Simulation summary

CaSnSiO$_5$ [C2/c, #15]; r²SCAN+rVV10; magnetic moment per atom: 0.0 μB/atom
HfSi5N8 [F-43m]; GFN1-xTB (tight binding) (remark: without LO-TO splitting); highest optical phonon frequency at Γ: 889 1/cm
Sc4MgRh2Pd [R-3m]; DFT (r2SCAN); bulk modulus B: 110 GPa
Na$_2$Sr$_3$PaS$_6$ [C2/m, #12]; r²SCAN+rVV10; closest Pa–S contact distance: 2.76 angstrom; closest Na–S contact distance: 2.93 angstrom; closest Sr–S contact distance: 2.93 angstrom
Sr$_3$Ca$_3$TiS$_8$ [R-3m, #166], absolute temperature 600 K; r²SCAN+rVV10; 50% quantile of the κ$_L$-weighted phonon frequency distribution for a 100 nm grain size: 58 1/cm; 90% quantile of the κ$_L$-weighted phonon frequency distribution for a 100 nm grain size: 157 1/cm
Pt(111)/K$_3$Sb(0001) interface; r²SCAN+rVV10 (remark: this method failed a lab check: work of separation); interface separation energy: 1.42 J/m^2
RbLaCuO$_3$ [C2/m, #12]; DFT (r2SCAN); electron effective mass for density of states calculations: 7.4 m₀; conduction band effective density of states N$_c$ at 300 K: 5.1e+20 per cm³; ΔE to next CB (same spin): 0.00 eV; hole effective mass m$_p$*: 0.84 m₀; hole DOS effective mass: 6.0 m₀; effective DOS N$_v$ (T = 300 K): 3.7e+20 per cm³
Rb3Ca2H7 [I4/mmm]; DFT (r2SCAN); B/G: 1.37; speed of sound (longitudinal): 4.20 km s⁻¹; shear-wave speed c$_s$: 2.55 km s⁻¹; average sound velocity: 2.82 km s⁻¹; Debye temperature: 309 K; κ$_{ph}$,min: 0.70 W m⁻¹ K⁻¹
bilayer with MgAl$_2$S$_4$ on top of MoTe$_2$; HSE06 with r²SCAN's spin-orbit shift; calculated band gap of MoTe$_2$: 1.367 eV; calculated band gap of MgAl$_2$S$_4$: 3.018 eV
Ti2Sn3S10 [P-3m1]; r²SCAN+D3(BJ); directional harmonic mean hole mass ⟨1/m$_h$*⟩⁻¹: 1.156 m₀
ordered HgSe$_{0.25}$S$_{0.75}$ [Pmn2$_1$, #31]; hybrid DFT (HSE06); calculated minimum direct band gap: 0.30 eV; calculated band gap including spin-orbit coupling: 0.28 eV; calculated min. direct gap (incl. SOC): 0.28 eV
SrAg$_6$Al$_4$Ge$_2$O$_{12}$ [Cm, #8]; DFT (r2SCAN); bulk modulus B: 113 GPa
Cs$_2$LiScSb$_2$ [Ibam, #72]; r²SCAN+rVV10 shifted to the HSE06 gap; calculated offset of the absorption onset above the band gap: 0.34 eV; direct absorption edge (α = 10 μm⁻¹): 2.38 eV; α at 589 nm (direct transitions only): 7.1 per μm; η$_{max}$ of an ideal 0.5 μm thick solar cell (direct transitions only): 22.0 %
Mg$_2$TeSO$_8$ [P-4m2, #115]; DFT (PBEsol); median energy of optical excitations: 9.946 eV; energy of mixing ΔE$_{mix}$ (reference states: MgSO$_4$ and MgTeO$_4$, both in space group F-43m): 14.09 meV/atom
Hg$_4$TeSe$_2$S [I-42m, #121]; r²SCAN+rVV10; magnitude of C$_Q$(S): 3.30 MHz; highest nuclear quadrupole resonance frequency of sulfur: 1.65 MHz
MgIn2O4 [Imma], at 300 K; DFT (r2SCAN); phonon thermal conductivity: 20 W m⁻¹ K⁻¹; lattice contribution to thermal conductivity in the isotopically pure limit: 20 W m⁻¹ K⁻¹; lattice thermal conductivity at a crystallite size of 100 nm: 8.4 W m⁻¹ K⁻¹; thermal diffusivity of the lattice: 7.6 mm²/s; isochoric heat capacity per unit volume: 2.58 MJ/(m³ K); heat-capacity-weighted anharmonic linewidth (% of frequency): 1.3
Au4Ag2LiCd2 [Cm]; r²SCAN+D4+SOC (remark: doubtful: it includes the strain energy of another functional's geometry); energy of mixing ΔE$_{mix}$ (reference states: Au$_4$Ag$_2$Li$_3$ and Au$_4$Ag$_2$Cd$_3$, both in space group C2/m): -10.35 meV/atom
Ti$_3$Ru$_2$Au [P4/mmm, #123]; DFT (r2SCAN); shear modulus G: 72.6 GPa; Young's modulus: 194 GPa; Poisson ratio: 0.33; ρ$_{calc}$: 9.81 g cm⁻³; inverse volume compressibility: 194 GPa; A^U: 0.56
zinc-blende GaN [F-43m], neutral N vacancy, 32-atom cell, Ga-rich; PET-OMat-S+D3(BJ) (machine-learned potential); formation energy E$_f$: 1.7 eV
Li2SrNb2O7 [I4/mmm]; DFT (r2SCAN) (remark: has imaginary modes); min. phonon freq. (imag. as negative): -106 1/cm; max. phonon frequency: 901 1/cm; maximum ω$_{LO}$(Γ): 837 1/cm
amorphous 58.6ZnO·25.1HfO$_2$·11.5ZrO$_2$·4.7In$_2$O$_3$; r²SCAN+rVV10 (remark: a learned potential made the glass); density d: 6.72 g cm⁻³
HfMoZr2Se8 [C2/m]; r²SCAN+rVV10; calculated E$_g$: 0.0 eV
ErSCl [Pmmn]; r²SCAN and r²SCAN+rVV10; high-frequency dielectric constant ε$_∞$: 4.21; lattice contribution to the permittivity ε$_{latt}$: 5.93; refractive index: 2.05; birefringence Δn: 0.325; reflectance R (hν < E$_g$): 0.119; clamped-ion polarisability: 9.53 Å³ per formula unit
Ni$_3$CuGe$_2$ [P6/mmm, #191]; DFT (PBEsol); bulk modulus B: 157 GPa